When trigonal LaGdCu2O4 (space group P-3m1) is calculated with r2SCAN, the magnetic moment is 0.00 μB per formula unit.
When trigonal LiSrAgTe2 (space group P3m1) is calculated with r2SCAN+rVV10, the magnetic moment is 0.00 μB per formula unit.
We ran r2SCAN on hexagonal Sc6GaAs2 (space group P-62m) and found that its magnetic moment is 6.06 μB per formula unit.
When orthorhombic TiRuAs (space group Ima2) is calculated with r2SCAN, the magnetic moment is 0.31 μB per formula unit.